Computed values

PbBi2Se4 [No. 166] by r²SCAN+rVV10 => maximum eigenvalue of the hole effective-mass tensor 0.80 m₀, separation ΔE between the top valence band and the next lower band at the hole band edge 1.00 eV, minimum VB1–VB2 splitting over states near the VBM 0.60 eV, depth of the highest opposite-spin valence state below the valence band maximum 0.00 eV